DFT results

## CuAuAl₂Se₄ in I4̄
DFT (r2SCAN) results
cell volume (Z = 2): 365.5 Å³

## TiN in Pm3̄m
PET-OMAD-S (machine-learned potential) results
cell volume (Z = 3): 68.04 Å³

## CaCu₂S₂ in I4₁/amd
DFT (r2SCAN) results
cell volume (20 atoms): 394.0 Å³

## Zn₅S₄Te in R3̄m
DFT-LDA results
cell volume (hexagonal axes): 502.7 Å³
number of formula units Z: 3

## AuPd₂Sn₂ in Pmma
PET-OMat-S (machine-learned potential) results
cell volume (Z = 2): 196.2 Å³
volume per atom: 19.62 Å³

## ZrSiS₄ in I4₁/a
SevenNet-l3i5 (machine-learned potential) results
cell volume: 462.9 Å³
number of formula units Z: 4

## delafossite AuAlO₂ in R3̄m
PBEsol+U+D3 results
cell volume (hexagonal axes): 131.9 Å³
number of formula units Z: 3
volume per atom: 10.99 Å³

## ThGa in Cmcm
DFT (PBEsol) results
cell volume (Z = 4): 197.9 Å³

## SmZnAsO in P4/nmm
DFT (r2SCAN) results
cell volume: 143.2 Å³
number of atoms in the cell: 8

## hexagonal NiTe
DFT-LDA results
cell volume (Z = 2): 70.13 Å³

## ordered Ba₀.₅Sr₀.₅HfO₃ in P4/mmm
DFT (r2SCAN) results
cell volume (10 atoms): 141.3 Å³

## MoPtS4 in P-6m2
rev-vdW-DF2 results
cell volume: 113.1 Å³
number of atoms in the cell: 6

## FePSe in P2₁/c
DFT (r2SCAN) results
cell volume: 173.3 Å³
number of formula units Z: 4
volume per atom: 14.44 Å³

## Ga₂NAs in P4̄m2
DFT (PBEsol) results
cell volume (Z = 1): 65.62 Å³

## Sn4Si9C in Cm
AM05 results
cell volume (28 atoms): 600.1 Å³

## CsLiCdTe₂ in I4̄m2
DFT (r2SCAN) results
cell volume (10 atoms): 344.5 Å³

## SnC₅Si₂ in Cm
GFN1-xTB (tight binding) results
remark: doubtful: it relaxed to a cell whose proportions differ from the given one's by over 8%
cell volume: 169.7 Å³
number of atoms in the cell: 16

## Zr₂AuSe₄ in Fd3̄m
MACE-MPA-0 (machine-learned potential) results
cell volume (Z = 8): 1425 Å³

## Ca2MgPdCd in Imm2
PET-OMat-S (machine-learned potential) results
cell volume (Z = 2): 260.1 Å³

## Li₄CrO(PO₄)₂ in P1̄
r2SCAN+U results
cell volume: 330.2 Å³
number of atoms in the cell: 32

## NdRuSi₂ in P2₁/m
DFT (r2SCAN) results
cell volume (8 atoms): 147.8 Å³

## NaCl-type GdS
MACE-MPA-0 (machine-learned potential) results
cell volume (Z = 4): 177.5 Å³

## K3Si2F11 in Cmme
r2SCAN+rVV10 results
cell volume (64 atoms): 972.8 Å³

## VCoAs in P4/nmm
hybrid DFT (HSE06) results
cell volume (Z = 2): 76.44 Å³

## VRu₃Te₆ in R3̄
DFT (PBEsol) results
cell volume (hexagonal axes): 651.6 Å³
number of atoms in the cell: 30

## Ca₃La₃Pt₄ in Amm2
r2SCAN+rVV10 results
cell volume (20 atoms): 515.2 Å³

## B2 NaI
DFT-LDA results
cell volume: 60.02 Å³
number of formula units Z: 1

## PbSn2O3 in P4/nmm
DFT-LDA results
cell volume: 214.0 Å³
number of formula units Z: 2

## Sr₃HfTi₂O₉ in P4/mmm
DFT (PBE) results
cell volume (Z = 1): 194.3 Å³
volume per atom: 12.95 Å³

## BaPdAs in P-6m2
PET-MAD-S 1.6 (machine-learned potential) results
cell volume (Z = 1): 78.47 Å³

## PbSi2Ge3 in P3m1
PET-OMAD-S (machine-learned potential) results
cell volume: 291.3 Å³
number of formula units Z: 2
volume per atom: 24.27 Å³

## Ru₂CoPtNi₂Al₆ in I4mm
DFT (r2SCAN) results
cell volume (Z = 2): 305.6 Å³
volume per atom: 12.73 Å³